Simulation summary

DFT (r2SCAN) gives W7NiY16O48 (P1) (remark: the magnetic order is undecided) a total magnetization of 2.00 μB per formula unit.